First-principles data

In₂SbSe in P4/mmm
functional: MACE-MPA-0 (machine-learned potential)
heat of formation: -0.26 eV/atom

Ba₂CeNbO₆ in C2/m
functional: r²SCAN+U
magnetic moment on the cerium atom: 0.93 μB